Task: estimate the r2SCAN result for Ti5B2As (I4/mcm).
Answer: cell volume (32 atoms) 429.8 Å³ and volume per atom 13.43 Å³

Q: What does r2SCAN give for Cu2ZnSiTe4 (P1)?
A: The cell volume (Z = 2) is 425.5 Å³ and the volume per atom is 26.59 Å³.